Simulation summary

When CuNaS$_{2}$ (space group Pnnm, orthorhombic) is calculated with r2SCAN+rVV10, the conventional cell volume (8 atoms) is 153.8 Å³.
When Sc$_{3}$Y$_{5}$As$_{7}$P (space group R3m, rhombohedral) is calculated with DFT-r2SCAN, the conventional cell volume (hexagonal axes) is 1102 Å³ and the number of atoms in the cell is 48.
When KMgAsO4 (space group R-3) is calculated with DFT-r2SCAN, the conventional cell volume (hexagonal axes) is 626.6 Å³ and the number of atoms in the cell is 42.
When HfSr$_{2}$Si$_{2}$O$_{8}$ (space group P4bm, tetragonal) is calculated with DFT-PBE, the conventional cell volume (Z = 2) is 385.8 Å³.
We ran MACE-MPA-0 (machine-learned potential) on Sn$_{2}$Zn$_{2}$Ca (space group Fmmm, orthorhombic) and found that its conventional cell volume (Z = 4) is 479.5 Å³ and its volume per atom is 23.98 Å³.
When L10 CuNi (space group P4/mmm, tetragonal) is calculated with SevenNet-l3i5 (machine-learned potential), the conventional cell volume is 22.46 Å³, the number of formula units Z is 1 and the volume per atom is 11.23 Å³.
We ran DFT-PBEsol on CdMgCa (space group P4/nmm, tetragonal) and found that its conventional cell volume (Z = 2) is 160.0 Å³.
We ran MACE-MPA-0 (machine-learned potential) on GeS (space group R3m, rhombohedral) and found that its conventional cell volume (hexagonal axes, Z = 3) is 126.0 Å³.
We ran PET-OMat-S (machine-learned potential) on MoTiN (space group Imma, orthorhombic) and found that its conventional cell volume is 145.7 Å³, its number of formula units Z is 4 and its volume per atom is 12.15 Å³.
We ran DFT-r2SCAN on Ga$_{2}$Sr$_{3}$Si$_{2}$ (space group Immm, orthorhombic) and found that its conventional cell volume is 377.3 Å³ and its number of atoms in the cell is 14.
We ran r2SCAN+D3(BJ) on CO$_{2}$ (space group Pbcn, orthorhombic) (remark: doubtful: two programs disagree under rVV10) and found that its conventional cell volume (12 atoms) is 171.2 Å³.
When CuY$_{2}$Br (space group R$\bar{3}$m, rhombohedral) is calculated with DFT-r2SCAN, the conventional cell volume (hexagonal axes, Z = 3) is 304.0 Å³.
When Ag$_{3}$Ni$_{2}$ (space group R$\bar{3}$m, rhombohedral) is calculated with DFT-HSE06 (remark: doubtful), the conventional cell volume (hexagonal axes) is 231.6 Å³ and the number of atoms in the cell is 15.
We ran MACE-MPA-0 (machine-learned potential) on CuLaSi (space group P6$_{3}$/mmc, hexagonal) and found that its conventional cell volume is 130.1 Å³ and its number of atoms in the cell is 6.
We ran DFT-r2SCAN on SnCdAg$_{2}$Se$_{4}$ (space group I$\bar{4}$2m, tetragonal) and found that its conventional cell volume (Z = 2) is 448.6 Å³.
When Ga$_{2}$TaTi$_{3}$C$_{2}$ (space group P3m1, trigonal) is calculated with DFT-HSE06, the conventional cell volume (Z = 1) is 108.9 Å³.